LiSr3LaFeO8 [Amm2] by r2SCAN+U => net spin moment 0.29 μB/atom
L12 YPt3 by DFT-r2SCAN (remark: without LO-TO splitting) => top zone-centre optical mode 196 cm-1
BeFe2Se4 [I-4] by r2SCAN+rVV10 => theoretical density 4.80 g/cm3, cohesive energy 3.96 eV/atom
Re2CuAl2 [I4/mmm] by DFT-r2SCAN => theoretical density 11.83 g/cm3, energy relative to competing phases 23 meV per atom, cohesive energy 5.52 eV/atom, DOS(EF) 0.35 per eV per atom
Ga2AlP2As [P3m1] by GFN1-xTB (tight binding) => lowest zone-center optical phonon frequency (negative if imaginary) 56.78 cm-1
cesium iodide [Fm-3m] by DFT-r2SCAN => r2SCAN-calculated ε_inf 2.69; vs measured: CsI (Pm-3m): electronic permittivity 3.09 (low temperature)
Ca2Y6S7 [Fm-3m] by r2SCAN+rVV10 => net spin moment 0.00 μB/atom
NaMgSb [P4/nmm] by G₀W₀@r2SCAN => lowest direct r2SCAN+G0W0 bandgap 2.20 eV, r2SCAN-based G0W0 direct–fundamental gap difference 0.15 eV
LaScInN3 [I4mm] by DFT-PBEsol => stiffness matrix element C33 185.0 GPa, stiffness matrix element C44 56.10 GPa, νH 0.293, longitudinal wave velocity of the polycrystalline aggregate 5.833 km/s, polycrystalline shear wave velocity 3.156 km/s, Debye characteristic temperature from elastic data 433.3 K
VMoAs2(10-10) [P-3m1], d_slab = 5.7 Å by DFT-PBE => surface energy σ 1.12 J m-2
SrPa2O6 [P3112] by DFT-r2SCAN => theoretical minimum vertical gap between the valence and conduction bands 3.27 eV
SrB2O4 [C2/c], temperature: 300 by DFT-r2SCAN => r2SCAN-BTE phonon thermal conductivity at room temperature, maximised over all directions 9.64 W/(m K), lowest directional κL at room temperature (r2SCAN) 1.83 W/(m K), κph anisotropy (most conductive over least conductive direction) at room temperature in r2SCAN 5.3, isotopically pure average lattice thermal conductivity at room temperature (r2SCAN, BTE) 5.01 W/(m K), mean phonon Γ/ω (r2SCAN, 300 K) 5.2 %, ratio of coherence conductivity κc to total lattice thermal conductivity κL at room temperature (BTE with the r2SCAN functional) 6 %